Calculated properties

Q: What does HISS give for C6H7NTe3 [P21/m]?
A: The calculated energy band gap is 1.01 eV.